Calculated properties

Crystal	Space group	Functional	Result
TlBiCu₂Cl₆	R3̄	r2SCAN shifted to the HSE06 gap + SOC	refractive index at long wavelengths 2.11; electronic permittivity 4.44; refractive index at 589 nm 2.33; birefringence at long wavelengths 0.209; birefringence at 589 nm 0.329; onset of direct absorption at 1 per μm 2.54 eV
Mg₂Ag₄ZnGa₂	C2/m	r2SCAN	elastic constant (C44) 35.8 GPa; elastic constant (C55) 18.2 GPa; elastic constant (C66) 32.6 GPa; elastic constant (C15) 5.1 GPa; elastic constant (C25) -1.4 GPa; elastic constant (C35) 5.6 GPa
C₆H₂Ag₂N₂O₄	P4₃	r2SCAN+rVV10	electrons per atom (filled shells, Ag 4d) 9.9; band centre from the valence band top (filled shells, Ag 4d) -1.91 eV; electrons per atom (filled shells, C 2p) 2.1; band centre from the valence band top (filled shells, C 2p) -6.11 eV; electrons per atom (filled shells, O 2p) 4.7; band centre from the valence band top (filled shells, O 2p) -3.87 eV
C₄H₉Br₂NO₂Pb₂	P1̄	r2SCAN+rVV10	energy above hull 130 meV/atom; cohesive energy 4.06 eV/atom; density 4.35 g/cm³; formation energy with spin-orbit coupling -0.458 eV/atom